Computed values

LiKRb₂Te₂ [Ibam] by r²SCAN+rVV10 => distance between the nearest lithium and tellurium atoms 2.95 angstrom, distance between the nearest potassium and tellurium atoms 3.36 angstrom, distance between the nearest rubidium and tellurium atoms 3.60 angstrom
SiO₂ [Im-3m] by DFT-r2SCAN => formation energy -3.00 eV per atom [experiment: SiO2 (alpha quartz, P3121): formation enthalpy = -910.94 kJ/mol, or -3.1471 eV/atom]